Computed values

Crystal & Symmetry & Theory & Remark & Result \\
\hline
monoclinic Al$_{4}$BaSe$_{7}$ & Pc & r²SCAN and r²SCAN+rVV10 & signs depend on the cell's orientation & Pockels tensor component r$_{33}$ (electronic part) -1.59 pm/V; Pockels tensor component r$_{53}$ (electronic part) -0.50 pm/V; Pockels tensor component r$_{13}$ (electronic part) 0.80 pm/V; Pockels tensor component r$_{42}$ (electronic part) 0.90 pm/V; Pockels tensor component r$_{51}$ (electronic part) 0.82 pm/V; Pockels tensor component r$_{23}$ (electronic part) 0.90 pm/V \\
wurtzite BeSe & - & r2SCAN & signs depend on the cell's orientation & Pockels tensor component r$_{33}$ (electronic part) -0.69 pm/V; Pockels tensor component r$_{51}$ (electronic part) 0.18 pm/V \\
monoclinic CuAsO$_{2}$ & C2 & r2SCAN & signs depend on the cell's orientation & Pockels tensor component r$_{32}$ (electronic part) 0.21 pm/V; Pockels tensor component r$_{12}$ (electronic part) 0.81 pm/V; Pockels tensor component r$_{63}$ (electronic part) -0.40 pm/V; Pockels tensor component r$_{61}$ (electronic part) 0.95 pm/V; Pockels tensor component r$_{43}$ (electronic part) 0.24 pm/V; Pockels tensor component r$_{41}$ (electronic part) -0.42 pm/V \\
tetragonal GaZn$_{2}$CuTe$_{4}$ & I$\bar{4}$2m & r²SCAN and r²SCAN+rVV10 & signs depend on the cell's orientation & Pockels tensor component r$_{63}$ (electronic part) -4.22 pm/V; Pockels tensor component r$_{41}$ (electronic part) -4.30 pm/V \\
orthorhombic InAsS$_{3}$ & Cmc2$_{1}$ & r²SCAN and r²SCAN+rVV10 & signs depend on the cell's orientation & Pockels tensor component r$_{51}$ (electronic part) -1.54 pm/V; Pockels tensor component r$_{33}$ (electronic part) 1.21 pm/V; Pockels tensor component r$_{13}$ (electronic part) -1.21 pm/V; Pockels tensor component r$_{23}$ (electronic part) 0.24 pm/V; Pockels tensor component r$_{42}$ (electronic part) 0.17 pm/V \\
monoclinic Al$_{2}$Cu$_{2}$Te$_{3}$Se & C2 & r²SCAN and r²SCAN+rVV10 & signs depend on the cell's orientation & Pockels tensor component r$_{43}$ (electronic part) -1.14 pm/V; Pockels tensor component r$_{32}$ (electronic part) -1.15 pm/V; Pockels tensor component r$_{63}$ (electronic part) -1.06 pm/V; Pockels tensor component r$_{52}$ (electronic part) -1.05 pm/V; Pockels tensor component r$_{41}$ (electronic part) -1.06 pm/V; Pockels tensor component r$_{12}$ (electronic part) 0.70 pm/V \\